Computed values

[r2SCAN] CoCr2N3 (P3m1): conventional cell volume (6 atoms) = 51.00 Å³, volume per atom = 8.500 Å³
[MACE-MPA-0 (machine-learned potential)] monoclinic ordered In0.5Ga1.5O3 (Cm): conventional cell volume (20 atoms) = 237.5 Å³, volume per atom = 11.88 Å³
[r2SCAN+rVV10] triclinic KHg2SnBr8 (P-1): conventional cell volume = 396.1 Å³, number of atoms in the cell = 12
[r2SCAN] corundum diiridium trioxide: conventional cell volume (hexagonal axes, 30 atoms) = 329.7 Å³, volume per atom = 10.99 Å³
[r2SCAN+rVV10] trigonal Cd5TeS4 (P3m1): conventional cell volume = 535.4 Å³, number of formula units Z = 2, volume per atom = 26.77 Å³
[r2SCAN+rVV10] tetragonal K2YbMgP2 (P-4m2): conventional cell volume = 162.8 Å³, number of atoms in the cell = 6
[PBEsol] orthorhombic ZrNb2Pd3Zn6 (Imm2): conventional cell volume = 363.0 Å³, number of atoms in the cell = 24
[PBEsol] tetragonal thallium gallium ditelluride (P4/mmm): conventional cell volume = 112.5 Å³, number of atoms in the cell = 4
[r2SCAN+U] Ba4Nd4Cu4MnTi3O22 (P4mm): conventional cell volume = 480.3 Å³, number of formula units Z = 1, volume per atom = 12.64 Å³
[r2SCAN] tetragonal barium tellurite (P41): conventional cell volume (40 atoms) = 780.8 Å³
[SevenNet-l3i5 (machine-learned potential)] trigonal GaBNAs (P3m1): conventional cell volume = 52.38 Å³, number of atoms in the cell = 4
[PBEsol] tetragonal Ti5S4 (I4/m): conventional cell volume = 285.8 Å³, number of formula units Z = 2, volume per atom = 15.88 Å³
[HSE06] rhombohedral CsRbK2MgAs2 (R3m): conventional cell volume (hexagonal axes) = 907.9 Å³, number of atoms in the cell = 21
[r2SCAN] orthorhombic zinc(II) sulfate (Pnma): conventional cell volume (24 atoms) = 274.1 Å³
[r2SCAN] orthorhombic HfNbAs2Te2 (Imm2): conventional cell volume (Z = 2) = 265.7 Å³, volume per atom = 22.14 Å³
[PBEsol] tetragonal CrRu8 (I4/mmm): conventional cell volume = 237.3 Å³, number of atoms in the cell = 18